DFT results

Q: What does PBEsol+DMFT give for W2MoC2Si (Cm)?
A: The electronic specific-heat coefficient γ is 3.174 mJ/(mol K²).

Task: estimate the PBEsol+DMFT result for PdPt2Si4 (R-3m).
Answer: electronic specific-heat coefficient γ 5.460 mJ/(mol K²)